{"compound": "KMgAs", "space_group": "No. 129", "method": "PBEsol", "unit cell volume (6 atoms) [Å³]": 158.5}
{"compound": "Sc2HfPt2", "space_group": "No. 164", "method": "HSEsol", "unit cell volume [Å³]": 100.3, "number of formula units Z": 1}
{"compound": "Tl2WO3(TeO3)", "space_group": "R3m", "method": "r2SCAN+rVV10", "unit cell volume (hexagonal axes) [Å³]": 469.8, "number of formula units Z": 3}
{"compound": "PbCuH4", "space_group": "No. 123", "method": "PBEsol", "cell volume (Z = 1) [Å³]": 57.86}
{"compound": "Ni2CuGa", "space_group": "P4/mmm", "method": "r2SCAN", "unit-cell volume [Å³]": 45.25, "number of atoms in the cell": 4, "volume per atom [Å³]": 11.31}
{"compound": "Ba2Zr2N5", "space_group": "No. 123", "method": "PBEsol", "volume of the conventional unit cell [Å³]": 154.4, "number of atoms in the cell": 9}
{"compound": "Na4OBrI", "space_group": "No. 107", "method": "PBEsol", "conventional cell volume [Å³]": 321.4, "number of atoms in the cell": 14, "volume per atom [Å³]": 22.96}
{"compound": "Nb5Ir4Ga", "space_group": "P4/mmm", "method": "r2SCAN", "volume of the conventional unit cell (10 atoms) [Å³]": 159.5, "volume per atom [Å³]": 15.95}